Calculated properties

Mg$_{2}$Ni$_{2}$In (C2/c, #15) was studied in r2SCAN, where its width of the hyperbolic region equals 0.00 eV and its mean imaginary part of the interband dielectric function from 800 to 2500 nm equals 46.

Within r2SCAN, La$_{3}$Y$_{4}$S$_{8}$ (C2/m, #12) is found to have a width of the hyperbolic region of 0.00 eV and a mean imaginary part of the interband dielectric function from 800 to 2500 nm of 5.2.

Within r2SCAN, Y$_{2}$Pd$_{3}$CuGa$_{4}$ (P$\bar{4}$m2, #115) is found to have a width of the hyperbolic region of 0.00 eV and a mean imaginary part of the interband dielectric function from 800 to 2500 nm of 36.

Within r2SCAN, YCu$_{2}$As$_{2}$O$_{4}$Te$_{2}$ (C2/m, #12) is found to have a width of the hyperbolic region of 0.49 eV and a mean imaginary part of the interband dielectric function from 800 to 2500 nm of 5.2.

Ba$_{7}$BiSb$_{2}$O$_{2}$ (I4/mmm, #139) was studied in r2SCAN+rVV10, where its width of the hyperbolic region equals 0.00 eV and its mean imaginary part of the interband dielectric function from 800 to 2500 nm equals 3.2.

Sc2Au3Zn (P-3m1) was studied in r2SCAN, where its width of the hyperbolic region equals 0.00 eV and its mean imaginary part of the interband dielectric function from 800 to 2500 nm equals 44.

YAl (Cmcm, #63) was studied in r2SCAN, where its width of the hyperbolic region equals 0.00 eV and its mean imaginary part of the interband dielectric function from 800 to 2500 nm equals 38.

Within r2SCAN, HfNi$_{5}$P$_{2}$ (Immm, #71) is found to have a width of the hyperbolic region of 0.00 eV and a mean imaginary part of the interband dielectric function from 800 to 2500 nm of 35.

Sr$_{2}$RhPtIn$_{4}$ (Amm2, #38) was studied in r2SCAN, where its width of the hyperbolic region equals 0.00 eV and its mean imaginary part of the interband dielectric function from 800 to 2500 nm equals 28.

Sc$_{4}$Pt$_{3}$In (P4/mmm, #123) was studied in r2SCAN, where its width of the hyperbolic region equals 0.00 eV and its mean imaginary part of the interband dielectric function from 800 to 2500 nm equals 25.

Within r2SCAN, Pd6GeSb2 (P-62m) is found to have a width of the hyperbolic region of 0.00 eV and a mean imaginary part of the interband dielectric function from 800 to 2500 nm of 32.

Ag$_{3}$AuIn$_{2}$ (Cmmm, #65) was studied in r2SCAN, where its width of the hyperbolic region equals 0.00 eV and its mean imaginary part of the interband dielectric function from 800 to 2500 nm equals 30.

Within r2SCAN, YMg2Ag2 (I4/mmm) is found to have a width of the hyperbolic region of 0.00 eV and a mean imaginary part of the interband dielectric function from 800 to 2500 nm of 24.

SrRhGe$_{2}$ (Cmcm, #63) was studied in r2SCAN, where its width of the hyperbolic region equals 0.00 eV and its mean imaginary part of the interband dielectric function from 800 to 2500 nm equals 29.

Within r2SCAN, Mo$_{3}$Rh$_{5}$ (Cmmm, #65) is found to have a width of the hyperbolic region of 0.00 eV and a mean imaginary part of the interband dielectric function from 800 to 2500 nm of 89.

Y$_{2}$Pd$_{5}$Ge$_{2}$ (P4/mmm, #123) was studied in r2SCAN, where its width of the hyperbolic region equals 0.00 eV and its mean imaginary part of the interband dielectric function from 800 to 2500 nm equals 39.

Within r2SCAN, Ag$_{2}$Ga$_{6}$Al (P$\bar{6}$m2, #187) is found to have a width of the hyperbolic region of 0.00 eV and a mean imaginary part of the interband dielectric function from 800 to 2500 nm of 96.

Ca4Zn3Si (Pmm2) was studied in r2SCAN, where its width of the hyperbolic region equals 0.00 eV and its mean imaginary part of the interband dielectric function from 800 to 2500 nm equals 30.

Within r2SCAN, HfIrGe (P$\bar{6}$2m, #189) is found to have a width of the hyperbolic region of 0.61 eV and a mean imaginary part of the interband dielectric function from 800 to 2500 nm of 8.3.

Within r2SCAN, Ba$_{3}$Ag$_{4}$Al$_{2}$ (C2/m, #12) is found to have a width of the hyperbolic region of 0.00 eV and a mean imaginary part of the interband dielectric function from 800 to 2500 nm of 36.

Within r2SCAN, In (Cmce) is found to have a width of the hyperbolic region of 0.00 eV and a mean imaginary part of the interband dielectric function from 800 to 2500 nm of 41.

Ag$_{2}$In (C2/c, #15) was studied in r2SCAN, where its width of the hyperbolic region equals 0.00 eV and its mean imaginary part of the interband dielectric function from 800 to 2500 nm equals 31.

Ba$_{2}$Au$_{3}$Al$_{4}$Si (P$\bar{4}$m2, #115) was studied in r2SCAN, where its width of the hyperbolic region equals 0.00 eV and its mean imaginary part of the interband dielectric function from 800 to 2500 nm equals 39.

Pt3Si2 (Cmcm) was studied in r2SCAN, where its width of the hyperbolic region equals 0.00 eV and its mean imaginary part of the interband dielectric function from 800 to 2500 nm equals 21.